Calculated properties

CrCo3Ir12 (space group No. 123) by r2SCAN meta-GGA => magnetic moment per atom 0.09 μB per atom
V2Mn3Si (space group No. 65) by r2SCAN meta-GGA => magnetic moment per atom 0.81 μB per atom
AlRhO3 (space group No. 194) by r2SCAN meta-GGA => magnetic moment per atom 0.00 μB per atom
Co2TiSi (space group No. 62) by r2SCAN meta-GGA (remark: the magnetic order is undecided) => magnetic moment per atom 0.00 μB per atom [experiment: Co2TiSi (L2_1, Fm-3m): saturation moment per atom = 0.49 μB]
HfVSnS6 (space group No. 156), magnetic moments reversed on every other (10-10) plane by rev-vdW-DF2 => magnetic moment per atom 0.00 μB per atom
Au2MnGeSe4 (space group No. 121) by HSE06 hybrid DFT => magnetic moment per atom 0.62 μB per atom
NaCl-type CaSe by HSE06+D3 => magnetic moment per atom 0.00 μB per atom
Ra2GdCu2CoO7 (space group No. 47) by r2SCAN+U => magnetic moment per atom 0.00 μB per atom
Ge3As2O9 (space group No. 176) by r2SCAN meta-GGA => magnetic moment per atom 0.00 μB per atom
UHI2 (space group No. 160) by r2SCAN+rVV10 => magnetic moment per atom 0.00 μB per atom
GdP5 (space group No. 11) by r2SCAN meta-GGA => magnetic moment per atom 0.00 μB per atom
ScSiTe (space group No. 164) by r2SCAN+D4 => magnetic moment per atom 0.00 μB per atom
Ag2AuCoO4 (space group No. 6), constrained to the Na2AuCoO4 lattice by GGA-PBEsol => magnetic moment per atom 0.00 μB per atom
(11-20) TaCrAlC surface (space group No. 187), film thickness 7.4 Å by N12 => magnetic moment per atom 0.32 μB per atom
CuV(PO4)2 (space group No. 11) by r2SCAN meta-GGA => magnetic moment per atom 0.00 μB per atom